Computed values

compound	method	remark	out-of-plane ε∞ of the film
R-3c AlF3(11-20) on Fm-3m Ag(110)	r2SCAN+rVV10	carriers leaked into the film; this method missed its lab check	2.00
SrF2(111) (Fm-3m)/WSi2(110) (I4/mmm) junction	r2SCAN+rVV10	this method missed its lab check	2.18